DFT results

According to SevenNet-l3i5 (machine-learned potential), ThNiPb (space group F-43m) has a volume of the unit cell (12 atoms) of 293.4 Å³.

According to DFT (PBEsol), Pt4Ge (space group Cmmm, orthorhombic) has a conventional cell volume of 158.8 Å³ and a number of atoms in the cell of 10.

At the DFT (r2SCAN) level, BiCuTe2 (space group P3m1, trigonal) shows a unit cell volume (4 atoms) of 118.5 Å³ and a volume per atom of 29.63 Å³.

At the PET-OMat-S (machine-learned potential) level, Ni7Sn4 (space group P-6m2, hexagonal) shows a cell volume V of 162.7 Å³ and a number of formula units Z of 1.

At the DFT (r2SCAN) level, Nb4Ru (space group C2/m, monoclinic) shows a unit cell volume of 170.1 Å³ and a number of atoms in the cell of 10.

According to DFT (r2SCAN), LaYTl2S4 (space group P2/m) has a cell volume V (8 atoms) of 222.6 Å³ and a volume per atom of 27.83 Å³.

At the DFT (PBE) level, gamma-pentaniobium trisilicide shows a conventional cell volume of 261.3 Å³, a number of formula units Z of 2 and a volume per atom of 16.33 Å³.

At the DFT (r2SCAN) level, niobium indium carbide MAX phase (space group P63/mmc, hexagonal) shows a unit cell volume of 126.5 Å³ and a number of atoms in the cell of 8.

According to hybrid DFT (HSE06), La3Pb2Ga (space group P-3m1, trigonal) has a unit cell volume (Z = 1) of 185.1 Å³.

At the DFT (r2SCAN) level, YC4 (space group Cmcm, orthorhombic) shows a unit cell volume of 227.6 Å³ and a number of formula units Z of 4.

According to PET-OMAD-S (machine-learned potential), SrMgAu2Ge2 (space group P-3m1) has a unit cell volume of 123.3 Å³ and a number of atoms in the cell of 6.

According to SG4, Sc3AsSe (space group P21/m, monoclinic) has a unit cell volume of 210.8 Å³, a number of formula units Z of 2 and a volume per atom of 21.08 Å³.

At the r2SCAN+D3(BJ) level, scandium monochloride (ScCl) (space group R-3m, rhombohedral) shows a unit cell volume (hexagonal axes, Z = 6) of 278.6 Å³.

According to r2SCAN+rVV10, Rh2CuGa (space group Fm-3m, cubic) has a cell volume of 206.9 Å³ and a number of formula units Z of 4.

At the DFT (PBE) level, ordered Ta0.25Nb0.75As0.25P0.75 (space group Cm, monoclinic) shows a unit cell volume of 262.3 Å³ and a number of atoms in the cell of 16.

According to DFT (r2SCAN), Hf4SbAs2P (space group P-6m2) has a volume of the conventional unit cell of 162.2 Å³ and a number of formula units Z of 1.

According to DFT (r2SCAN), SrCa2Ti2O7 (space group P42/mnm, tetragonal) has a unit cell volume (48 atoms) of 585.6 Å³.

According to DFT (r2SCAN), Na2CrO2 (space group P21/m, monoclinic) has a unit cell volume of 272.2 Å³, a number of atoms in the cell of 20 and a volume per atom of 13.61 Å³.

According to DFT (PBE), MnFeNi2 (space group Pmmm, orthorhombic) has a cell volume V (4 atoms) of 47.35 Å³.

At the DFT (r2SCAN) level, NbW3 (space group P4/mmm, tetragonal) shows a unit-cell volume of 65.28 Å³ and a number of atoms in the cell of 4.

According to DFT (r2SCAN), NbRuRhPt (space group Pmmm, orthorhombic) has a conventional cell volume of 59.05 Å³, a number of formula units Z of 1 and a volume per atom of 14.76 Å³.

At the PET-OMat-S (machine-learned potential) level, ZrW2Mo5 (space group I4/mmm) shows a unit-cell volume of 263.3 Å³ and a number of formula units Z of 2.

At the DFT (r2SCAN) level, CaSn2P2 (space group P-3m1, trigonal) shows a cell volume of 131.8 Å³, a number of formula units Z of 1 and a volume per atom of 26.37 Å³.

According to PET-OMat-S (machine-learned potential), InGa2AlP4 (space group Amm2, orthorhombic) has a cell volume of 355.3 Å³ and a number of formula units Z of 2.

At the EAM (force field) level, L12 Cu3Ag (space group Pm-3m, cubic) shows a volume of the conventional unit cell of 54.16 Å³, a number of formula units Z of 1 and a volume per atom of 13.54 Å³.

According to PET-OMat-S (machine-learned potential), GeSi2N4 (space group P21/m, monoclinic) has a cell volume (Z = 2) of 158.0 Å³.

At the DFT (r2SCAN) level, BaMoAgP3 (space group P2, monoclinic) shows a unit-cell volume (24 atoms) of 510.5 Å³.

According to DFT (PBE), Si2O3F2 (space group P321, trigonal) has a unit-cell volume of 121.2 Å³, a number of formula units Z of 1 and a volume per atom of 17.32 Å³.

According to r2SCAN+U, Ag2VO(P2O7) (space group P21/c, monoclinic) has a unit cell volume of 653.1 Å³, a number of atoms in the cell of 52 and a volume per atom of 12.56 Å³.

At the DFT (r2SCAN) level, ordered Ta0.25Nb0.75Cr2 (space group P3m1, trigonal) shows a unit cell volume (12 atoms) of 165.2 Å³ and a volume per atom of 13.76 Å³.

At the DFT (PBEsol) level, MoW2N3 (space group Cm) shows a volume of the unit cell (12 atoms) of 120.2 Å³.

According to MACE-MPA-0 (machine-learned potential), Ta2Nb2CN3 (space group C2/m, monoclinic) has a cell volume V of 174.6 Å³, a number of formula units Z of 2 and a volume per atom of 10.91 Å³.